Task: estimate the HSE06 result for AuFeO2 (R-3m, no. 166).
Answer: unit cell volume (hexagonal axes) 149.6 Å³ and number of formula units Z 3

Q: What does vdW-DF3-opt1 give for Al3PdSi2Zr3 (P-62m, no. 189)?
A: The unit cell volume (9 atoms) is 152.4 Å³ and the volume per atom is 16.93 Å³.

Task: estimate the PBEsol result for Pb6S2SeTe3 (C2/m, no. 12).
Answer: unit cell volume (24 atoms) 711.7 Å³

Task: estimate the r2SCAN result for Cu2Y2Zn (Immm, no. 71).
Answer: unit cell volume (Z = 2) 195.4 Å³

Q: What does r2SCAN+rVV10 give for AlO8RbSe2 (P-3m1, no. 164)?
A: The unit cell volume (Z = 1) is 184.6 Å³.

Q: What does r2SCAN give for InS6Sm3 (Pnnm, no. 58)?
A: The unit cell volume (Z = 4) is 894.4 Å³.

Q: What does r2SCAN give for O8Pt2SnZn2 (Pnnm, no. 58)?
A: The unit cell volume is 318.8 Å³ and the number of atoms in the cell is 26.

Task: estimate the r2SCAN result for Au2Li2SSe (C2/m, no. 12).
Answer: unit cell volume 563.4 Å³ and number of formula units Z 4

Task: estimate the LDA result for Cd2SSe (P4/nmm).
Answer: unit cell volume 163.8 Å³ and number of atoms in the cell 8

Q: What does LDA give for Na2Li2BaP2 (R-3m)?
A: The unit cell volume (hexagonal axes, Z = 3) is 441.3 Å³ and the volume per atom is 21.01 Å³.

Task: estimate the PBEsol result for C3NTa6 (R3, no. 146).
Answer: unit cell volume (hexagonal axes) 375.0 Å³ and number of formula units Z 3

Q: What does r2SCAN give for Mo2Pd3Au3 (Pmmn) (remark: doubtful)?
A: The unit cell volume (Z = 2) is 257.6 Å³.

Task: estimate the r2SCAN result for MnCo2Al3 (P-3m1).
Answer: unit cell volume 73.68 Å³, number of atoms in the cell 6 and volume per atom 12.28 Å³

Q: What does PET-OMat-S (machine-learned potential) give for HgILiSe (R3m, no. 160)?
A: The unit cell volume (hexagonal axes) is 383.0 Å³ and the number of formula units Z is 3.

Task: estimate the SevenNet-0+D3(BJ) (machine-learned potential) result for BiNaO6Zr2 (P4/mmm, no. 123).
Answer: unit cell volume (Z = 1) 141.1 Å³ and volume per atom 14.11 Å³

Q: What does HSE06 give for Ba2Bi2O5 (Ima2)?
A: The unit cell volume is 712.5 Å³ and the number of atoms in the cell is 36.